## In2Ga2AlP5 (R3m)
LDA results
unit cell volume (hexagonal axes): 653.8 Å³
number of atoms in the cell: 30